crystal, space group, system, method, remark, result
Ca2Fe4B4ON, Cmmm, -, r²SCAN, -, frequency of the lowest Γ-point optical mode (negative values denote imaginary frequencies) 35.34 1/cm
rhombohedral Ag3GeF7, R3m, -1.5% uniaxial strain along [11-20], r²SCAN, -, m_e* 0.47 m₀
antiperovskite Mn3CuN, Pm-3m, -, HSE06, not the ground state, frequency of the lowest Γ-point optical mode (negative values denote imaginary frequencies) 139.4 1/cm
rhombohedral CdGa4Sb4Se, R3m, "point defect Mg_{Ga}, site 3a at 0 0 0.4, in the growth that favours it most", r2SCAN+rVV10 with HSE06 band edges, -, ΔE_f(q = 0) with the Fermi energy at the VBM 1.14 eV; ΔE_f(q = -1) with the Fermi energy at the VBM 1.17 eV
orthorhombic SbO2, Pnna, conduction-band electrons, HSE06 + SOC, -, Seebeck coefficient α for a doping density of 1e+18/cm³ at 900 K -652 μV K⁻¹; Seebeck coefficient α for a doping density of 1e+19/cm³ at 900 K -454 μV K⁻¹; Seebeck coefficient α for a doping density of 1e+20/cm³ at 900 K -259 μV K⁻¹; Seebeck coefficient α for a doping density of 1e+21/cm³ at 900 K -89 μV K⁻¹
monoclinic ScBiS2, C2/c, -2.4% uniaxial strain along [010], rMS-RPBEl, -, density of electronic states g(E) within roughly 0.2 eV on either side of the Fermi level 0.119 states/eV per atom
rhombohedral LaAgAu4Ga2, R-3m, -, r²SCAN, -, real part of the dielectric function at 633 nm -10; dielectric loss factor ε″ at 633 nm wavelength 17
triclinic C16H38I2N4O2, P-1, -, r2SCAN+rVV10, -, closest H–O contact distance 0.97 Å; closest H–N contact distance 1.03 Å; closest C–H contact distance 1.09 Å; closest C–N contact distance 1.28 Å; closest H–I contact distance 2.55 Å
cubic RbMgBO3, P213, -, r²SCAN, signs depend on the cell's orientation, d14 coefficient -0.4 pC/N
CaBi2HfO6, R3, -, r²SCAN, -, ab-plane effective electron mass 0.97 m₀; electron effective mass along c 0.71 m₀
monoclinic NH4ScAs2O7, P21/c, self-localized hole, r²SCAN, "The perfect crystal gains by a distortion that a defect or a carrier set off in another calculation, so it is probably unstable at 0 K, and these numbers are for the undistorted form", trapping energy 0.95 eV; trap level above the valence band edge 2.39 eV; structural distortion energy ΔE_dist 1.44 eV
cubic VRu3, Pm-3m, -, SCAN, -, density of electronic states g(E) within roughly 0.2 eV on either side of the Fermi level 1.083 states/eV per atom; mean magnitude of the group velocity on the Fermi surface 4.642 10⁵ m/s
orthorhombic NbMnAs, Pnma, -, r²SCAN, -, magnetic ordering temperature in the mean-field approximation 912 K; width of the magnon spectrum 257 meV; spin-wave velocity along the fastest direction 44 km s⁻¹
monoclinic K2CdSnS3Se, Cm, -, optB86b-vdW, -, m_e* 0.25 m₀
Cu2Al2Te3Se, C2, self-trapped electron, r2SCAN+rVV10, no self-trapped carrier was found, trapping energy 0.00 eV
rhombohedral K2Sn(OH)6, R-3, -, r²SCAN, -, ab-plane effective electron mass 0.45 m₀; electron effective mass along c 0.43 m₀
hexagonal LaAu, P63/mmc, -, HSE06, -, theoretical band gap 0.0 eV
orthorhombic AgBiCuO4, Imma, -, r2SCAN+U, -, absolute value of the spin moment μ_S at the Cu site (SOC included) 0.67 Bohr magnetons; total spin magnetic moment with spin-orbit coupling 1.00 μB per formula unit
beta-Ga2O3, -, Ca_{Ga}–Va_{Ga} center, PBE0, Ca_Ga–v_Ga(-3) may not be converged; Ca_Ga–v_Ga can rearrange into a lower defect, metastable (-3/-2) CTL above the VBM 2.82 eV
tetragonal Cs2ReFBr5, I4mm, -, HSE06, not the ground state, net magnetic moment μ 0.3 μ_B/atom
hexagonal Sr2ZnAs2, P-6m2, -, r2SCAN+rVV10, -, mean atoms-in-molecules (AIM) basin volume for Sr 20.3 Å^3; mean atoms-in-molecules (AIM) basin volume for Zn 19.0 Å^3; mean atoms-in-molecules (AIM) basin volume for As 38.2 Å^3
akimotoite (MgSiO3), -, "(01-12)-oriented surface, top layer O, then O and Mg, from the bulk band edges", HSE06, -, surface ionisation energy 7.9 eV
(010)-oriented monoclinic La6SbBi5 surface, C2/m, 6.9 Å film, PBEsol, doubtful, density of electronic states g(E) within roughly 0.2 eV on either side of the Fermi level 0.556 states/eV per atom
tetragonal Sc2Te, I4/mmm, -, PET-OMat-S (machine-learned potential), -, formation energy -0.8 eV atom⁻¹